DFT results

* BeIBr (space group Pmc2<sub>1</sub>): rev-vdW-DF2 cell volume V (6 atoms) 166.1 Å³, volume per atom 27.68 Å³
* Mo2SbS2 (space group P21/m): DFT (PBE) conventional cell volume 193.7 Å³, number of formula units Z 2
* CdAlSbSe (space group R3m): DFT (r2SCAN) volume of the conventional unit cell (hexagonal axes, Z = 3) 348.7 Å³
* NaYZnSe3 (space group Cmcm): r2SCAN+rVV10 unit cell volume 588.0 Å³, number of formula units Z 4
* Sr2MoO5 (space group C2): DFT (r2SCAN) unit cell volume (Z = 2) 277.8 Å³, volume per atom 17.36 Å³
* WMo<sub>3</sub> (space group C2/m): EAM (force field) cell volume 252.1 Å³, number of formula units Z 4
* LiH<sub>3</sub>O<sub>2</sub> (space group C2/m): rev-vdW-DF2 unit-cell volume 180.9 Å³, number of formula units Z 4
* HfNb (space group Fd-3m): AM05 unit cell volume 308.5 Å³, number of formula units Z 8
* Be4Se3O (space group P-43m): PET-OMat-S (machine-learned potential) unit cell volume 114.5 Å³, number of atoms in the cell 8
* TiMnB (space group Fmmm): DFT (PBEsol) conventional cell volume (Z = 8) 240.0 Å³, volume per atom 10.00 Å³
* Ba<sub>2</sub>CaSe<sub>3</sub> (space group P-3m1): SevenNet-l3i5 (machine-learned potential) unit cell volume 201.4 Å³, number of formula units Z 1, volume per atom 33.56 Å³
* ordered Ba<sub>0.625</sub>Sr<sub>0.375</sub>CaSi (space group Pm): r2SCAN+rVV10 cell volume V 759.8 Å³, number of atoms in the cell 24
* InSnTe (space group R-3m): rVV10 unit cell volume (hexagonal axes) 676.5 Å³, number of formula units Z 6, volume per atom 37.58 Å³
* MoIr<sub>5</sub> (space group P2/m): PET-OMat-S (machine-learned potential) cell volume V (6 atoms) 87.83 Å³
* PtTiGeSi (space group P4mm): DFT (r2SCAN) unit cell volume (4 atoms) 61.27 Å³
* Ni<sub>12</sub>Ga<sub>3</sub>Sn (space group P4/mmm): DFT (r2SCAN) unit cell volume (16 atoms) 183.2 Å³